Computed values

- NH4Li(NH3)4PNH2S3·NH3 (P-1): r2SCAN+rVV10 shifted to the HSE06 gap refractive index at long wavelengths 1.74, electronic permittivity 3.02, refractive index at 589 nm 1.77, birefringence at long wavelengths 0.083, birefringence at 589 nm 0.095, Abbe number 32
- tetragonal NaBaClF2 (P4mm): r2SCAN shifted to the HSE06 gap refractive index at long wavelengths 1.51, electronic permittivity 2.29, refractive index at 589 nm 1.53, birefringence at long wavelengths 0.030, birefringence at 589 nm 0.032, Abbe number 57
- rhombohedral Tl2InAlF6 (R-3): r2SCAN shifted to the HSE06 gap refractive index at long wavelengths 1.88, electronic permittivity 3.55, refractive index at 589 nm 1.95, birefringence at long wavelengths 0.117, birefringence at 589 nm 0.155, Abbe number 17
- monoclinic Sn2VBr6 (P21/c): r2SCAN+U+rVV10 shifted to the HSE06 gap refractive index at long wavelengths 2.23, electronic permittivity 4.95, refractive index at 589 nm 2.35, birefringence at long wavelengths 0.030, birefringence at 589 nm 0.051, onset of direct absorption at 1 per μm 2.80 eV
- orthorhombic perovskite SmRhO3: r2SCAN shifted to the HSE06 gap refractive index at long wavelengths 2.62, electronic permittivity 6.89, refractive index at 589 nm 2.88, birefringence at long wavelengths 0.128, birefringence at 589 nm 0.189, onset of direct absorption at 1 per μm 2.66 eV
- monoclinic ordered Na0.8Li0.2Cl (C2/m): r2SCAN shifted to the HSE06 gap refractive index at long wavelengths 1.60, electronic permittivity 2.58, refractive index at 589 nm 1.62, birefringence at long wavelengths 0.000, birefringence at 589 nm 0.000, Abbe number 49
- baryte (BaSO4): r2SCAN shifted to the HSE06 gap refractive index at long wavelengths 1.67, electronic permittivity 2.78, refractive index at 589 nm 1.68, birefringence at long wavelengths 0.019, birefringence at 589 nm 0.020, Abbe number 79 [observed: refractive index 1.636 (barite, at 589 nm, single value), size of the birefringence 0.012 (barytes, at 589 nm, gamma minus alpha)]
- monoclinic SeO2 (Cc): r2SCAN+rVV10 shifted to the HSE06 gap refractive index at long wavelengths 1.95, electronic permittivity 3.79, refractive index at 589 nm 2.00, birefringence at long wavelengths 0.153, birefringence at 589 nm 0.175, Abbe number 25 [observed: SeO2 (P42/mbc): refractive index 1.76 (at 589 nm), size of the birefringence 0.03 (at 589 nm)]
- triclinic C6H16Cl2P2Sn (P-1): r2SCAN+rVV10 shifted to the HSE06 gap refractive index at long wavelengths 1.86, electronic permittivity 3.44, refractive index at 589 nm 1.91, birefringence at long wavelengths 0.053, birefringence at 589 nm 0.058, Abbe number 23
- monoclinic Ga4SnTe7 (Pc): r2SCAN+rVV10 shifted to the HSE06 gap refractive index at long wavelengths 3.02, electronic permittivity 9.09, refractive index at 589 nm 3.62, birefringence at long wavelengths 0.109, birefringence at 589 nm 0.314, onset of direct absorption at 1 per μm 1.88 eV
- BeSO4·4H2O (I-4c2): r2SCAN+rVV10 shifted to the HSE06 gap refractive index at long wavelengths 1.47, electronic permittivity 2.15, refractive index at 589 nm 1.47, birefringence at long wavelengths 0.041, birefringence at 589 nm 0.042, Abbe number 91 [observed: refractive index 1.472 (tetragonal, single value listed)]
- Na2MnTi2Se6 (C2/m): r2SCAN shifted to the HSE06 gap refractive index at long wavelengths 3.38, electronic permittivity 11.4, refractive index at 589 nm 2.80, birefringence at long wavelengths 1.172, birefringence at 589 nm 0.128, onset of direct absorption at 1 per μm 1.02 eV
- orthorhombic Rb2CuCl2F2 (Immm): r2SCAN shifted to the HSE06 gap refractive index at long wavelengths 1.62, electronic permittivity 2.61, refractive index at 589 nm 1.64, birefringence at long wavelengths 0.120, birefringence at 589 nm 0.149, Abbe number 29
- triclinic K2TiSi6O15 (P-1): r2SCAN shifted to the HSE06 gap refractive index at long wavelengths 1.62, electronic permittivity 2.61, refractive index at 589 nm 1.63, birefringence at long wavelengths 0.024, birefringence at 589 nm 0.027, Abbe number 48 [observed: refractive index 1.623 (davanite, at 589 nm, least principal value)]
- orthorhombic CaV4O10 (Pmm2): r2SCAN+U shifted to the HSE06 gap refractive index at long wavelengths 2.08, electronic permittivity 4.35, refractive index at 589 nm 2.26, birefringence at long wavelengths 0.131, birefringence at 589 nm 0.130, onset of direct absorption at 1 per μm 1.70 eV
- cubic ZrRhAs (F-43m): r2SCAN shifted to the HSE06 gap refractive index at long wavelengths 3.82, electronic permittivity 14.6, refractive index at 589 nm 4.69, onset of direct absorption at 1 per μm 1.98 eV, theoretical onset above band gap 0.26 eV, onset of direct absorption at 10 per μm 2.36 eV